Computed values

Within r²SCAN, C10H22O2 (space group P21/c) is found to have a r2SCAN band gap without spin-orbit coupling of 6.33 eV.
monoclinic Sn₂SrCs₂Se₄ (space group C2/m, monoclinic) was studied in r²SCAN, where its r2SCAN band gap without spin-orbit coupling equals 1.02 eV.
orthorhombic BeLuKS₃ (space group Cmcm, orthorhombic) was studied in r²SCAN, where its r2SCAN band gap without spin-orbit coupling equals 3.00 eV.
hexagonal SnYO₂N (space group P6₃cm, hexagonal) was studied in r²SCAN, where its r2SCAN band gap without spin-orbit coupling equals 2.29 eV.